Computed values

Calculations on Sn on Hf's site next to interstitial Li in monoclinic HfO2 [P21/c] with PBE0 yield an E(+1/-1) - E_VBM of 4.68 eV.
With r2SCAN with HSE06 band edges, we obtain for a C-on-B substitution in MoHoB₄ [Pbam] (site 4h at 0.11 0.55 0.5) (remark: further charges may be stable; 4f levels left out) an E(+1/0) - E_VBM of 0.50 eV and an E_CBM - E(+1/0) of 0.01 eV.
Calculations on a Br-on-S substitution in InRb₆P₃S₁₄ [C2/c] (site 8f at 0.07 0.05 0.35) with r2SCAN+rVV10 with HSE06 band edges yield an E(+1/0) - E_VBM of 1.53 eV, an E_CBM - E(+1/0) of 1.53 eV, an E(0/-1) - E_VBM of 1.80 eV and an E_CBM - E(0/-1) of 1.26 eV.
Calculations on a pair made of a B-on-Be substitution and a vacant O site in wurtzite BeO [P6₃mc] with r²SCAN (remark: B_Be–v_O can rearrange into a lower defect) yield an E(+3/+1) - E_VBM of 2.51 eV and an E(+1/-1) - E_VBM of 5.92 eV.
With HSE, we obtain for a vacant La site in LaCN₂F [Cmcm] (remark: further charges may be stable) an E(+1/-1) - E_VBM of 0.68 eV, an E_CBM - E(+1/-1) of 3.27 eV, an E(-1/-3) - E_VBM of 1.07 eV and an E_CBM - E(-1/-3) of 2.89 eV.
Calculations on an interstitial H atom in LaSbO₄ [P2₁/c] with r2SCAN with HSE06 band edges (remark: further charges may be stable) yield an E(+1/-1) - E_VBM of 3.71 eV and an E_CBM - E(+1/-1) of 1.25 eV.
Calculations on a vacant Se site in alpha-SnSe with HSE (remark: further charges may be stable) yield an E(+2/0) - E_VBM of 0.65 eV and an E_CBM - E(+2/0) of 0.40 eV.
Calculations on an interstitial H atom in Na₂Te₂O₅ [C2/c] with r2SCAN with HSE06 band edges (remark: further charges may be stable) yield an E(+1/-1) - E_VBM of 2.98 eV and an E_CBM - E(+1/-1) of 1.11 eV.
Calculations on Au vacancy in SrAu2SnSe4 [I222] with HSE yield an E(0/-1) - E_VBM of 0.04 eV and an E_CBM - E(0/-1) of 1.27 eV.
Calculations on Sb on Ge's site in chalcopyrite ZnGeAs2 [I-42d] with DD-RSH-CAM (remark: further charges may be stable) yield an E(+1/0) - E_VBM of 1.17 eV and an E_CBM - E(+1/0) of 0.00 eV.
Calculations on Li vacancy in K2LiAlH6 [R-3m] with DD-RSH-CAM (remark: further charges may be stable) yield an E(+1/-1) - E_VBM of 2.60 eV and an E_CBM - E(+1/-1) of 2.55 eV.
Calculations on a Nd-on-Mg substitution in Mg₂TeSe [I4̄2d] with r2SCAN+rVV10 with HSE06 band edges (remark: further charges may be stable; 4f levels left out) yield an E(+1/0) - E_VBM of 2.48 eV and an E_CBM - E(+1/0) of 0.79 eV.
Calculations on Ge on the Hf site in Hf₃GeO₈ [I4̄2m] (site 4d at 0 0.5 0.25) with HSE yield an E(0/-2) - E_VBM of 4.49 eV and an E_CBM - E(0/-2) of 1.89 eV.
With r2SCAN+rVV10 with HSE06 band edges, we obtain for a Sn-on-In substitution in ZrIn₃Sc₃Se₈ [R3̄m] an E(+1/0) - E_VBM of 0.28 eV and an E_CBM - E(+1/0) of 0.01 eV.
Calculations on interstitial Ta in monoclinic ZrO2 [P21/c] with r2SCAN with HSE06 band edges (remark: further charges may be stable) yield an E(+5/+4) - E_VBM of 2.25 eV, an E_CBM - E(+5/+4) of 2.96 eV, an E(+4/+3) - E_VBM of 3.02 eV, an E_CBM - E(+4/+3) of 2.19 eV, an E(+3/+2) - E_VBM of 3.28 eV and an E_CBM - E(+3/+2) of 1.93 eV.
Calculations on a Cl-on-O substitution in WLu₂O₆ [P2/c] (site 4g at 0.35 0.03 0.07) with HSE yield an E(+1/0) - E_VBM of 3.78 eV and an E_CBM - E(+1/0) of 0.94 eV.
With HSE, we obtain for a F-on-Se substitution in ZnCu₂SiSe₂S₂ [C2] an E(+1/-1) - E_VBM of 1.71 eV and an E_CBM - E(+1/-1) of 0.35 eV.
Calculations on a P-on-Si substitution in wurtz-stannite CdLi₂SiS₄ with r2SCAN with HSE06 band edges yield an E(+1/-1) - E_VBM of 2.87 eV and an E_CBM - E(+1/-1) of 0.99 eV.
Calculations on F on Se's site in HgCd2Se3 [Cc] (site 4a at 0.37 0.42 0.12) with r2SCAN+rVV10 with HSE06 band edges yield an E(+1/0) - E_VBM of 0.93 eV and an E_CBM - E(+1/0) of 0.01 eV.
With HSE, we obtain for an interstitial H atom in Ruddlesden–Popper Ti₂Sr₃O₇ (remark: further charges may be stable) an E(+1/-1) - E_VBM of 3.36 eV and an E_CBM - E(+1/-1) of 0.09 eV.
With r2SCAN with HSE06 band edges, we obtain for a vacant O site in Pb₂B₂O₅ [P1] (site 1a at 0.9 0.43 0.41) (remark: further charges may be stable) an E(+2/0) - E_VBM of 2.45 eV, an E_CBM - E(+2/0) of 1.31 eV, an E(0/-1) - E_VBM of 3.31 eV, an E_CBM - E(0/-1) of 0.45 eV, an E(-1/-2) - E_VBM of 3.32 eV and an E_CBM - E(-1/-2) of 0.45 eV.
With r²SCAN, we obtain for a Re-on-W substitution in 2H-WSe₂ (remark: the donor level of Re_W is probably too deep) an E(+1/0) - E_VBM of 0.91 eV and an E(0/-1) - E_VBM of 1.17 eV.
Calculations on a vacant P site in In₂AsP [P4̄m2] with DD-RSH-CAM (remark: further charges may be stable) yield an E(+3/+1) - E_VBM of 0.13 eV, an E_CBM - E(+3/+1) of 0.80 eV, an E(+1/-1) - E_VBM of 0.88 eV and an E_CBM - E(+1/-1) of 0.05 eV.
With PBE0, we obtain for a pair made of a F-on-O substitution and a Sc-on-Mg substitution in periclase (MgO) an E(+2/+1) - E_VBM of 5.91 eV and an E(+1/0) - E_VBM of 6.77 eV.
With DD-RSH-CAM, we obtain for a P-on-Al substitution in corundum (Al₂O₃) (remark: further charges may be stable) an E(-3/-4) - E_VBM of 8.46 eV and an E_CBM - E(-3/-4) of 1.60 eV.
Calculations on a pair made of an Al-on-Ga substitution and interstitial O in beta-Ga₂O₃ [C2/m] with HSE (remark: the host may rearrange around Al_Ga–O_i(+2)) yield an E(+2/+1) - E_VBM of 0.35 eV and an E_CBM - E(+2/+1) of 3.83 eV.
Calculations on a F-on-O substitution in CaSrO₂ [I4₁/amd] with HSE (remark: further charges may be stable) yield an E(+1/0) - E_VBM of 5.00 eV and an E_CBM - E(+1/0) of 0.02 eV.
Calculations on interstitial F in Ba₃NF₃ [P2₁/m] with r2SCAN with HSE06 band edges (remark: further charges may be stable) yield an E(0/-1) - E_VBM of 0.69 eV and an E_CBM - E(0/-1) of 1.59 eV.
Calculations on an O-on-As substitution in MgSiAsP [Cc] with HSE yield an E(+1/0) - E_VBM of 0.95 eV, an E_CBM - E(+1/0) of 0.92 eV, an E(0/-1) - E_VBM of 1.25 eV and an E_CBM - E(0/-1) of 0.62 eV.
With DD-RSH-CAM, we obtain for Li on Sr's site in SrGa2Ge2O8 [P21/c] an E(0/-1) - E_VBM of 2.80 eV and an E_CBM - E(0/-1) of 4.81 eV.
With DD-RSH-CAM, we obtain for Al on Ti's site in Ti2O(PO4)2 [P-1] (site 2i at 0.14 0.38 0.31) (remark: further charges may be stable) an E(0/-1) - E_VBM of 3.14 eV and an E_CBM - E(0/-1) of 4.35 eV.
Calculations on a Eu-on-Pb substitution in Ti₄ZrPb₅O₁₅ [Cmm2] (site 4e at 0 0.2 -0.01) with HSE yield an E(+1/0) - E_VBM of 2.10 eV and an E_CBM - E(+1/0) of 1.11 eV.